Q: What does r2SCAN+rVV10 give for BiSbS3 [Pnma]?
A: The enthalpy of formation is -0.4 eV/atom.